Computed values

Within r2SCAN+rVV10, Bi8Ir3Rh4NiHf7Lu [R3m] is found to have a theoretical Eg of 0.30 eV.
PbSi5C6 [P31m] was studied in DFT-HSE06, where its theoretical Eg equals 3.03 eV.